DFT results

r2SCAN gives PbTi3O7 (space group P21/m) a 50 K vibrational entropy of 18 J/(mol K), a 100 K vibrational entropy of 56 J/(mol K), a 200 K vibrational entropy of 143 J/(mol K), a 298 K vibrational entropy of 219 J/(mol K), a 600 K vibrational entropy of 384 J/(mol K) and a 1000 K vibrational entropy of 517 J/(mol K).
r²SCAN+U gives Mn(PO₄)F (space group P1̄, no. 2) a 50 K vibrational entropy of 4.2 J/(mol K), a 100 K vibrational entropy of 18.9 J/(mol K), a 200 K vibrational entropy of 60.9 J/(mol K), a 298 K vibrational entropy of 100.8 J/(mol K), a 600 K vibrational entropy of 195.3 J/(mol K) and a 1000 K vibrational entropy of 276.5 J/(mol K).
r²SCAN+U predicts that β-VO(SO4) (space group Pnma) has a 50 K vibrational entropy of 6.3 J/(mol K), a 100 K vibrational entropy of 25.9 J/(mol K), a 200 K vibrational entropy of 70.0 J/(mol K), a 298 K vibrational entropy of 109.9 J/(mol K), a 600 K vibrational entropy of 201.6 J/(mol K) and a 1000 K vibrational entropy of 282.1 J/(mol K). In the lab, VO(SO4) (phase not stated) shows a standard entropy of 109 J/(mol K) (298 K).
r2SCAN gives CuAl₂Cr₃Se₈ (space group R3m, no. 160) a 50 K vibrational entropy of 35 J/(mol K), a 100 K vibrational entropy of 132 J/(mol K), a 200 K vibrational entropy of 307 J/(mol K), a 298 K vibrational entropy of 431 J/(mol K), a 600 K vibrational entropy of 665 J/(mol K) and a 1000 K vibrational entropy of 840 J/(mol K).
r2SCAN gives AgAsTeO₆ (space group P3̄1c, no. 163) a 50 K vibrational entropy of 19.8 J/(mol K), a 100 K vibrational entropy of 54.0 J/(mol K), a 200 K vibrational entropy of 118.8 J/(mol K), a 298 K vibrational entropy of 176.4 J/(mol K), a 600 K vibrational entropy of 306.9 J/(mol K) and a 1000 K vibrational entropy of 414.9 J/(mol K).
r2SCAN predicts that Sr₃CuIrO₆ (space group C2/c, no. 15) has a 50 K vibrational entropy of 18 J/(mol K), a 100 K vibrational entropy of 69 J/(mol K), a 200 K vibrational entropy of 175 J/(mol K), a 298 K vibrational entropy of 258 J/(mol K), a 600 K vibrational entropy of 431 J/(mol K) and a 1000 K vibrational entropy of 566 J/(mol K).
r2SCAN gives Ba4MnGa2S6F4 (space group Cmce) a 50 K vibrational entropy of 61 J/(mol K), a 100 K vibrational entropy of 189 J/(mol K), a 200 K vibrational entropy of 405 J/(mol K), a 298 K vibrational entropy of 554 J/(mol K), a 600 K vibrational entropy of 840 J/(mol K) and a 1000 K vibrational entropy of 1052 J/(mol K).
r²SCAN+U gives Ni(NO3)3 (space group Ima2) a 50 K vibrational entropy of 31 J/(mol K), a 100 K vibrational entropy of 87 J/(mol K), a 200 K vibrational entropy of 181 J/(mol K), a 298 K vibrational entropy of 252 J/(mol K), a 600 K vibrational entropy of 416 J/(mol K) and a 1000 K vibrational entropy of 562 J/(mol K).
r2SCAN gives NaAuO₂ (space group Cmcm, no. 63) a 50 K vibrational entropy of 12.8 J/(mol K), a 100 K vibrational entropy of 34.8 J/(mol K), a 200 K vibrational entropy of 73.6 J/(mol K), a 298 K vibrational entropy of 103.6 J/(mol K), a 600 K vibrational entropy of 165.2 J/(mol K) and a 1000 K vibrational entropy of 214.4 J/(mol K).
r²SCAN+U predicts that BaNiF5 (space group P212121) has a 50 K vibrational entropy of 16.1 J/(mol K), a 100 K vibrational entropy of 52.5 J/(mol K), a 200 K vibrational entropy of 123.2 J/(mol K), a 298 K vibrational entropy of 177.8 J/(mol K), a 600 K vibrational entropy of 289.1 J/(mol K) and a 1000 K vibrational entropy of 375.2 J/(mol K).
r²SCAN+rVV10 gives BaYCuSe₃ (space group Cmcm, no. 63) a 50 K vibrational entropy of 33.0 J/(mol K), a 100 K vibrational entropy of 93.6 J/(mol K), a 200 K vibrational entropy of 182.4 J/(mol K), a 298 K vibrational entropy of 238.8 J/(mol K), a 600 K vibrational entropy of 341.4 J/(mol K) and a 1000 K vibrational entropy of 417.6 J/(mol K).
r²SCAN+U gives PbFeO(BO₃) (space group Pnma, no. 62) a 50 K vibrational entropy of 14.7 J/(mol K), a 100 K vibrational entropy of 42.0 J/(mol K), a 200 K vibrational entropy of 94.5 J/(mol K), a 298 K vibrational entropy of 138.6 J/(mol K), a 600 K vibrational entropy of 235.9 J/(mol K) and a 1000 K vibrational entropy of 317.8 J/(mol K).
r²SCAN+rVV10 predicts that BaTaNbS₆ (space group P3, no. 143) has a 50 K vibrational entropy of 50.4 J/(mol K), a 100 K vibrational entropy of 116.1 J/(mol K), a 200 K vibrational entropy of 224.1 J/(mol K), a 298 K vibrational entropy of 301.5 J/(mol K), a 600 K vibrational entropy of 450.0 J/(mol K) and a 1000 K vibrational entropy of 562.5 J/(mol K).
r2SCAN gives Ca₂Ti₃O₈ (space group C2/m, no. 12) a 50 K vibrational entropy of 12 J/(mol K), a 100 K vibrational entropy of 48 J/(mol K), a 200 K vibrational entropy of 143 J/(mol K), a 298 K vibrational entropy of 230 J/(mol K), a 600 K vibrational entropy of 422 J/(mol K) and a 1000 K vibrational entropy of 581 J/(mol K).
r2SCAN gives C15 SrAl₂ a 50 K vibrational entropy of 7.2 J/(mol K), a 100 K vibrational entropy of 29.4 J/(mol K), a 200 K vibrational entropy of 69.6 J/(mol K), a 298 K vibrational entropy of 96.9 J/(mol K), a 600 K vibrational entropy of 147.6 J/(mol K) and a 1000 K vibrational entropy of 185.4 J/(mol K).
r2SCAN gives ZrCuSiAs-type CaFeAsF a 50 K vibrational entropy of 8.0 J/(mol K), a 100 K vibrational entropy of 32.4 J/(mol K), a 200 K vibrational entropy of 80.0 J/(mol K), a 298 K vibrational entropy of 115.2 J/(mol K), a 600 K vibrational entropy of 181.6 J/(mol K) and a 1000 K vibrational entropy of 232.0 J/(mol K).